crystal	symmetry	system	method	remark	result
IrGeP	Pmn2₁	-	r2SCAN with spin–orbit coupling	The undoped crystal's own electrons and holes change the coefficient by 10 μV/K or more up to 10¹⁸ per cm³ at 300 K, up to 10¹⁹ at 600 K and up to 10²⁰ at 900 K, and the second set's often at heavier doping and lower temperature too. Those values hang on the gap, and on giving electrons and holes the same relaxation time. r2SCAN usually makes a gap too narrow. HSE06 gives these bands a gap of 0.45 eV	undoped Seebeck coefficient with scattering by density of states (300 K) 261 μV/K; undoped Seebeck coefficient with scattering by density of states (600 K) 137 μV/K; undoped Seebeck coefficient with scattering by density of states (900 K) 76 μV/K
TiAl (101)/NiGe (111) interface	-	-	r2SCAN+rVV10	this method failed its lab check	work of separation 3.16 J/m²; work of adhesion (at most twice the metal's surface energy) 3.16 J/m²; contact angle 57 degrees
GaSb (100) [F4̄3m]/P (010) [Cmce] interface	-	-	r2SCAN+rVV10	-	work of separation 0.390 J/m²; shortest distance across 2.74 Å; interface dipole 0.0385 eV
C₄H₆DyFO₆	C2/m	-	r2SCAN+rVV10	-	field gradient Vzz (F) 2.53 ×10²¹ V/m²; field gradient's asymmetry (F) 0.22
Pd (111)/Ta-terminated tungsten carbide-type TaN (0001) interface	-	-	r2SCAN+rVV10	-	spacing 2.24 Å
Rb3PtH5	P4/mbm	holes	r2SCAN with spin–orbit coupling	-	highest power factor over relaxation time (300 K) 4.2 ×10¹⁰ W/(m K² s); highest power factor over relaxation time (600 K) 8.7 ×10¹⁰ W/(m K² s)
HfZrO4	I41md	-	r2SCAN	-	shear modulus 67.3 GPa; Young's modulus 181 GPa; Poisson ratio 0.35; density 8.25 g/cm³; hydrostatic bulk modulus 188 GPa; universal anisotropy index 5.7
Zn₇Co₅Ca	Imm2	-	r2SCAN	-	formation energy -0.10 eV/atom